Computed values

Task: estimate the DFT-PBEsol result for CuIn₂AsS₂ (I4̄m2, tetragonal).
Answer: unit cell volume 277.3 Å³, number of formula units Z 2 and volume per atom 23.10 Å³

Q: What does r2SCAN+D3(BJ) give for Hf₃SeTe₅ (P3m1, trigonal)?
A: The unit cell volume is 267.8 Å³ and the number of formula units Z is 1.

Q: What does r2SCAN+rVV10 give for Cr₂ZrTe₄ (P31m, trigonal)?
A: The unit cell volume is 538.2 Å³ and the number of atoms in the cell is 21.

Q: What does SevenNet-l3i5 (machine-learned potential) give for ordered Al₀.₇₅Ga₀.₂₅SbO₄ (C2, monoclinic)?
A: The unit cell volume is 507.3 Å³ and the number of atoms in the cell is 48.